Crystal, Symmetry, Functional, RPA correction to the DFT formation energy [eV/atom]
Ge2Te3, P-31m, derived from our DFT code (r²SCAN) and from the RPA on formation and cohesion (on r²SCAN's orbitals), 0.042
In1 Ni5 Sc12, Immm, derived from VASP (r²SCAN) and from the RPA on formation and cohesion (on r²SCAN's orbitals), 0.01